## BaRh2GeP (I4mm), (100) surface, 6.0 Å film
hybrid DFT (HSE06) results
work function φ: 3.34 eV

## Sc2SiAs (112) surface (#141)
DFT (r2SCAN) results
work function φ: 4.04 eV

## Ga2CoIr (110) surface (#123), thickness t = 4.2 Å
HISS results
work function φ: 4.90 eV

## Fe5Ge (0001) surface (#164)
DFT (r2SCAN) results
work function φ: 4.59 eV

## Y4Ge3 (110) surface (#220), terminated by a half-occupied layer of Ge, with YGe beneath
DFT (r2SCAN) results
work function φ: 3.73 eV

## Al3Fe4Ge (100) surface (#123), terminated by a half-occupied layer of Fe, with Al3Ge beneath
DFT (r2SCAN) results
work function φ: 4.11 eV

## Th2Ge (I4/mcm), (101) surface, 6.9 Å film
DFT (r2SCAN) results
work function φ: 2.91 eV

## InMg2Sc3 (10-12) surface (#164), InMg2Sc3-terminated, with InMg2Sc3 beneath
DFT (r2SCAN) results
work function φ: 3.79 eV